DFT results

Task: estimate the r2SCAN result for La<sub>3</sub>RuAl (No. 2).
Answer: volume 28.8 Å³ per atom

Q: What does r2SCAN give for BaRu2Ge2 (Fddd)?
A: The volume is 21.6 Å³ per atom.

Task: estimate the r2SCAN result for Y<sub>2</sub>NS (No. 166).
Answer: volume 17.7 Å³ per atom

Task: estimate the r2SCAN result for In<sub>3</sub>PAsSb (No. 6) (ε<sub>biax</sub> = -1% in the (001) plane).
Answer: volume 29.2 Å³ per atom

Q: What does r2SCAN give for CaY<sub>2</sub>Pd<sub>2</sub> (No. 127)?
A: The volume is 24.4 Å³ per atom.

Q: What does r2SCAN+U give for Fe<sub>3</sub>GaO<sub>6</sub> (No. 2)?
A: The volume is 11.0 Å³ per atom.

Task: estimate the r2SCAN+rVV10 result for NiV2Se6 (C2/m).
Answer: volume 19.8 Å³ per atom

Q: What does r2SCAN give for EuB2Se4 (I422)?
A: The volume is 22.1 Å³ per atom.